[PET-MAD, anharmonic (SCPH), on a structure that the potential relaxed and DFT didn't] Ag4AsTe4I (space group I-4), temperature: 600: vibrational free energy at 600 K from SCPH with a machine-learned potential = -262.9 meV per atom, SCPH vibrational entropy S_vib at 600 K (MLIP) = 671 J/(mol K), temperature above which the structure is dynamically stable by SCPH with a machine-learning interatomic potential = 0.0 K, MLIP-based SCPH anharmonicity σ at T = 600 K excluding zero-point fluctuations = 0.51
[PET-MAD, anharmonic (SCPH), on a structure that the potential relaxed and DFT didn't] AgCuHg2AsI3 (space group Pmc21), temperature: 600: vibrational free energy at 600 K from SCPH with a machine-learned potential = -276.4 meV per atom, SCPH vibrational entropy S_vib at 600 K (MLIP) = 556.0 J/(mol K), MLIP-based SCPH anharmonicity σ at T = 600 K excluding zero-point fluctuations = 0.53
[PET-MAD, anharmonic (SCPH), on a structure that the potential relaxed and DFT didn't] Ag₃Hg₂AsI₄ (space group I4̄m2), temperature: 600: vibrational free energy at 600 K from SCPH with a machine-learned potential = -288.8 meV per atom, SCPH vibrational entropy S_vib at 600 K (MLIP) = 714 J/(mol K), MLIP-based SCPH anharmonicity σ at T = 600 K excluding zero-point fluctuations = 0.53